DFT results

We ran r2SCAN meta-GGA on Fe13Pt3 (space group #221) and found that its net magnetic moment is 2.4 μB per atom. When F6IrK (space group #166) is calculated with DFT (PBEsol), the net magnetic moment is 0.2 μB per atom. When NaLiCuF6 (space group P312) is calculated with HSE06 hybrid DFT, the net magnetic moment is 0.1 μB per atom. We ran HSE06 hybrid DFT on B1 AlN and found that its net magnetic moment is 0.0 μB per atom. We ran r2SCAN+U on GeMoO5Sr (space group #15) and found that its net magnetic moment is 0.0 μB per atom. We ran r2SCAN meta-GGA on EuS (space group #221) and found that its net magnetic moment is 3.5 μB per atom. Experimentally, EuS (Fm-3m) has a saturation moment per atom of 3.4 μB. We ran r2SCAN meta-GGA on CP2Sr2Y2 (space group #64) and found that its net magnetic moment is 0.0 μB per atom. We ran r2SCAN+rVV10 on GeNb2Mo2S8 (space group Cmce) and found that its net magnetic moment is 0.0 μB per atom. We ran r2SCANh on kotoite-type B2Ni3O6 (remark: in its own antiferromagnetic order) and found that its net magnetic moment is 0.0 μB per atom. When cubic CaO3V (space group #221) (cell parameters taken from SrVO3) is calculated with DFT (PBEsol) (remark: doubtful: the k-mesh, or the interpolation on it, may be too coarse), the net magnetic moment is 0.1 μB per atom. We ran HSE06 hybrid DFT on the (110) surface of HfFeRhAl (space group F-43m) (10.8 Å film) and found that its net magnetic moment is 0.2 μB per atom. When Bi2MgO8Sn (space group #44) is calculated with r2SCAN+rVV10, the net magnetic moment is 0.0 μB per atom. When Br2Ca2CuO2 (space group #139) is calculated with r2SCAN+rVV10, the net magnetic moment is 0.0 μB per atom. We ran r2SCAN meta-GGA on Nb4Ni3 (space group #191) (remark: the magnetic order is undecided) and found that its net magnetic moment is 0.0 μB per atom. When Ce3Cs2S6 (space group #12) is calculated with r2SCAN+rVV10, the net magnetic moment is 0.2 μB per atom. We ran DFT (PBEsol) on EuHg2 (space group #191) and found that its net magnetic moment is 2.3 μB per atom. We ran r2SCAN+rVV10 on Ag2InNi (space group #139) (cell parameters taken from AuAg2In) and found that its net magnetic moment is 0.0 μB per atom. When MnNi4Pd (space group #216) (up-up-down-down antiferromagnetic order) is calculated with HISS, the net magnetic moment is 0.0 μB per atom. When Mn4NiZr5 (space group #123) is calculated with r2SCAN meta-GGA, the net magnetic moment is 0.1 μB per atom. When Cu2HgSe2 (space group #14) is calculated with r2SCAN+rVV10, the net magnetic moment is 0.0 μB per atom. We ran r2SCAN+U on K3Fe2(PO4)3 (space group C2/c) and found that its net magnetic moment is 0.0 μB per atom. When Ag2Cr3NiSe8 (space group #166) is calculated with r2SCAN meta-GGA, the net magnetic moment is 0.6 μB per atom. When IrSi2 (space group Fm-3m) is calculated with r2SCAN meta-GGA, the net magnetic moment is 0.0 μB per atom. When ordered V3Ga0.25Al0.75 (space group #47) is calculated with r2SCAN meta-GGA, the net magnetic moment is 0.0 μB per atom.